DFT results

## SnIn$_{3}$Ag$_{4}$Ba$_{2}$ in P$\bar{4}$m2
r²SCAN results
energy above the convex hull: 48 meV atom⁻¹
cohesive energy: 2.96 eV per atom
DOS(E$_{F}$): 0.54 per eV per atom
γ$_{bare}$: 12.8 mJ/(mol K²)
density: 7.19 g/cc
formation energy E$_{f}$ calculated with spin–orbit coupling (SOC): -0.364 eV per atom